## orthorhombic NbCr2TiO8 (C222)
GGA-PBEsol results
cell volume (24 atoms): 271.6 Å³

## tetragonal InPt2Ti2Sb (I-42d)
AM05 results
cell volume V (Z = 4): 465.4 Å³
volume per atom: 19.39 Å³

## orthorhombic NbZrHf2N4 (Pmmm)
r²SCAN results
unit cell volume: 91.52 Å³
number of atoms in the cell: 8
volume per atom: 11.44 Å³

## monoclinic ordered MoS0.75Te1.25 (Cm)
rVV10 results
volume of the unit cell: 571.3 Å³
number of atoms in the cell: 24
volume per atom: 23.80 Å³